Simulation summary

Within r²SCAN, AgFrF3 (I4/mcm, #140) is found to have a separation of the two highest valence bands in the VBM spin channel of 0.49 eV.
The (01-12) surface of Sc5Zr3N8 (R-3m) was studied in the study of adsorption in BEEF-vdW (on RPBE's structures), where its σ_BEEF-vdW(ΔE_ads(O)) equals 0.45 eV.
Sr4C27O6 (P321, #150) was studied in r2SCAN+rVV10, where its volumetric mass density equals 2.98 g/cm³, its decomposition energy (negative if stable) equals 101 meV/atom, its crystal binding energy relative to isolated atoms equals 7.03 eV atom⁻¹ and its total density of states (TDOS) at EF equals 0.11 per eV per atom.
Tl2SiS3 (P-1) was studied in r2SCAN+rVV10, where its modulus of elasticity in shear equals 9 GPa and its Young's modulus E equals 25 GPa.
SrAg2PuF8 (Pmmm) was studied in r²SCAN, where its magnitude of ms(Pu) with SOC equals 3.41 μ_B.
the In0.125Al0.8125Ga0.0625N/In0.125Al0.4375Ga0.4375N heterojunction, pseudomorphic on GaN(0001) was studied in HSE06+SOC (remark: this method failed a lab check: barrier for holes), where its valence band offset Ev(In0.125Al0.8125Ga0.0625N) − Ev(In0.125Al0.4375Ga0.4375N) equals -0.193 eV.
Within r2SCAN+rVV10, C14H14Cl2N4O4 (P21/c) is found to have an energy above the convex hull of 252 meV/atom, a crystal binding energy relative to isolated atoms of 4.87 eV atom⁻¹ and a volumetric mass density of 1.64 g/cm³.
GaCaRbF6 (Imma, #74) was studied in r2SCAN shifted to the HSE06 gap, where its long-wavelength refractive index equals 1.42, its optical dielectric constant equals 2.03, its 589 nm refractive index equals 1.43, its zero-frequency electronic birefringence Δn(0) equals 0.009, its birefringence Δn at 589 nm equals 0.010 and its Abbe number equals 100.
Y3Co2Ge3 (Cmcm) was studied in r²SCAN, where its per-atom electron population of the occupied Y(4d) states equals 2.1, its occupied Y 4d band center relative to the Fermi level equals -2.33 eV, its per-atom electron population of the occupied Co(3d) states equals 7.9, its occupied Co 3d band center relative to the Fermi level equals -1.93 eV, its per-atom electron population of the occupied Ge(4s) states equals 1.4 and its occupied Ge 4s band center relative to the Fermi level equals -8.87 eV.
Pd4LaBa5 (C2/m, #12) was studied in r²SCAN, where its per-atom electron population of the occupied Pd(4d) states equals 9.6 and its occupied Pd 4d band center relative to the Fermi level equals -3.00 eV.
Zn3AgPt12 (P4/mmm, #123) was studied in r²SCAN, where its electronic density of states N(EF) with SO coupling equals 0.85 per eV per atom.
Within r²SCAN, Rh3Co2La2B4 (Fmmm, #69) is found to have a Vzz(La) of -22.3 ×10²¹ V/m², a lanthanum electric field gradient (EFG) asymmetry parameter of 0.86, a La NQCC (absolute value) of 111 MHz, a highest ν_NQR(La) of 22.0 MHz, a Vzz(Co) of -2.17 ×10²¹ V/m² and a cobalt electric field gradient (EFG) asymmetry parameter of 0.43.
Within r²SCAN, In2AsP(001) contacted by La is found to have a γ_int of -3.74 J/m^2.
Within r²SCAN, KCN (Cc) is found to have an electron DOS effective mass of 1.0 m0, an effective density of states in the conduction band at room temperature of 2.6e+19 cm^-3, an E_CB2 − E_CB1 of 1.25 eV, an effective hole mass of 12 m0, a hole DOS mass mdh of 21 m0 and a valence-band effective DOS at room temperature of 2.3e+21 cm^-3.
Within r2SCAN+rVV10, C5H9N9 (P2_1/m, #11) is found to have an electron DOS effective mass of 3.0 m0, an effective density of states in the conduction band at room temperature of 1.3e+20 cm^-3, an E_CB2 − E_CB1 of 0.00 eV, an effective hole mass of 3.5 m0, a hole DOS mass mdh of 4.1 m0 and a valence-band effective DOS at room temperature of 2.1e+20 cm^-3.
Within r²SCAN, Zn8AuPd3 (C2/m, #12) is found to have a spectral width of the indefinite-permittivity range of 0.00 eV and an average imaginary part of the interband relative permittivity (800–2500 nm) of 17.
ZnCdAsI (Pna2_1, #33) was studied in r2SCAN+rVV10, where its volumetric mass density equals 5.25 g/cm³, its decomposition energy (negative if stable) equals 24 meV/atom and its crystal binding energy relative to isolated atoms equals 2.24 eV atom⁻¹.
Within r²SCAN, V3SiC (Cmcm, #63) is found to have a Vzz(Si) of -1.73 ×10²¹ V/m², a silicon electric field gradient (EFG) asymmetry parameter of 0.86, a Vzz(C) of -0.52 ×10²¹ V/m² and a carbon electric field gradient (EFG) asymmetry parameter of 0.04.
Within r2SCAN+D3(BJ), Na2Cs2OI2 (I4/mmm, #139) is found to have a total (electronic + ionic) dielectric constant of 10.6.
Ga2Pb6Ca3Sr (R3m, #160) was studied in r²SCAN (remark: doubtful), where its mean density of states in a window of roughly ±0.4 eV centred on EF equals 0.468 states/eV per atom.
Ag3YSb2 (P4/nmm, #129) was studied in r2SCAN+rVV10, where its cell volume per atom equals 21.8 Å³ per atom.
Within r2SCAN+rVV10, P63/mmc Ti2InN(0001) on P21/c LaTaO4(100), fit 2 (remark: this method failed a lab check: work of separation) is found to have a work of interfacial separation of 1.95 J/m^2.
IrLa3O7 (Cmcm, #63) was studied in r²SCAN, where its maximum magnetic moment on an individual atom equals 0.82 μ_B, its μ_0M_s equals 0.00 T and its ferromagnetic stabilization energy relative to the lowest competing magnetic order equals -20 meV per magnetic atom.
Within r²SCAN, CuRh3La2 (R-3m, #166) is found to have an unscreened Drude ħω_p of 3.68 eV, a lowest plasmon energy ħω_pl of 10.74 eV, a plasmonic FOM (−Re ε/Im ε) at 633 nm of 0.11, a solar absorptance at zero transmittance of 41 %, a VLT (10 nm film) of 21 % and a spectral width of the indefinite-permittivity range of 0.00 eV.
Cd2Rb2Po2S (C2/m, #12) was studied in r2SCAN+rVV10, where its energy above the convex hull equals 0.0 meV/atom, its crystal binding energy relative to isolated atoms equals 2.61 eV atom⁻¹, its volumetric mass density equals 5.61 g/cm³ and its formation energy with SOC equals -0.810 eV atom⁻¹.
Within r²SCAN, SrTiB2O6 (R-3, #148) is found to have a formation enthalpy of -3.05 eV atom⁻¹.
Cd4OS3 (P-43m, #215) was studied in r²SCAN, where its net magnetization equals 0.00 Bohr magnetons per atom.
Within r2SCAN+rVV10 with HSE06 band edges, hexagonal WS2(0001) on a rhombohedral Sb2Te3(0001) substrate is found to have a valence band offset Ev(WS2) − Ev(Sb2Te3) of -0.713 eV and a conduction band offset Ec(WS2) − Ec(Sb2Te3) of 0.580 eV.
SbB2O4F (P32) was studied in r²SCAN, where its electron Fröhlich coupling constant equals 5.04, its binding energy of the electron polaron equals 323 meV, its electron polaron mass equals 8.0 m0, its valence-band Fröhlich constant equals 5.04, its hole polaron stabilization energy equals 324 meV and its effective longitudinal optical phonon frequency equals 60 meV.
BiAgTi6 (Amm2, #38) was studied in r²SCAN, where its ρλ along the worst axis equals 49.2 ×10⁻¹⁶ Ω m².
Zr2Hf5N2 (C2/m, #12) was studied in r²SCAN, where its ρλ along the worst axis equals 23.7 ×10⁻¹⁶ Ω m².
Within r²SCAN, SnPtO4 (Pnma, #62) is found to have a cell volume per atom of 12.8 Å³ per atom.